Simulation summary

| Formula | Symmetry | Case | experimental value | Functional | Remark | Result |
|---|---|---|---|---|---|---|
| hexagonal MnRhAs | P6̄2m | - | - | r2SCAN | - | ρ × λ (worst axis) 25.5 ×10⁻¹⁶ Ω m² |
| tetragonal Ta₉VO₂₅ | I4̄ | - | - | r2SCAN+U | - | bulk modulus B_0 186 GPa |
| orthorhombic MgTa₂N₄ | Cmcm | - | - | HSE06+SOC | - | intrinsic σ/τ at 600 K 1.3e-05 ×10¹⁸ per Ω m s; intrinsic σ/τ at 900 K 0.0017 ×10¹⁸ per Ω m s |
| hexagonal LaPdAs | P6₃/mmc | - | - | r2SCAN | - | plasma frequency ω_p 1.07 eV; root-mean-square Fermi velocity 2.97 ×10⁵ m/s; ρ_0 × λ 153 ×10⁻¹⁶ Ω m²; lowest plasma frequency ω_p 0.55 eV; largest principal plasma frequency 1.25 eV; electrical resistivity times electron mean free path (ρ·λ) for transport along the best axis 116 ×10⁻¹⁶ Ω m² |
| DyNiP | P63/mmc | - | - | r2SCAN | - | percent change in lattice parameter a per 1% change in volume 0.22; percent change in lattice parameter c per 1% change in volume 0.56 |
| trigonal Mg₂ZnAs₂ | P3m1 | - | - | HSE06+BSE | - | median of the energy distribution of optical transitions 3.501 eV |
| Sn3Te4 | R-3m | - | - | r2SCAN, from the Fermi surface | - | average Drude plasma frequency calculated with r2SCAN 3.54 eV |
| MoP(101̄0) on top of IrP₃(110) | - | - | - | r2SCAN+rVV10 with HSE06 band edges | this method failed a lab check: a barrier's change between two metals on one substrate | Φ_Bn 0.98 eV; Φ_Bp -0.28 eV |
| CsInTe2 | C2/c | - | CsInTe2 (I4/mcm): band gap = 2.16 eV | HSE06 | - | calculated VBM–CBM gap 2.31 eV |
| bixbyite indium oxide | - | Zn-Si pair (Zn_In–Si_In) | - | HSE06 | the host may rearrange around Si_In–Zn_In(+2); the host may rearrange around Zn_In(+1) | binding energy of the complex ((Si_In-Zn_In)⁺² formed from Si_In⁺¹ + Zn_In⁺¹, > 0 is attractive) 0.50 eV |
| Hf3ZnO | Cmcm | - | - | r2SCAN | - | r2SCAN electron-phonon resistivity at 300 K in the lowest-resistivity direction 24.44 micro-ohm cm; resistivity ratio of the least conductive to the most conductive direction at the r2SCAN level 4.79; Ziman resistivity ρ_e-ph at T = 77 K (r²SCAN) 8.20 micro-ohm cm; r2SCAN phonon-limited TCR at 300 K 0.360 % per K; electron transport lifetime τ_tr at 300 K (Drude model, r2SCAN) 7.3 fs; r2SCAN plasma frequency 3.81 eV |
| tetragonal Zn₂SiTe₄ | I4̄ | - | - | DD-r2SCANH with spin-orbit coupling | - | calculated VBM–CBM gap 1.49 eV |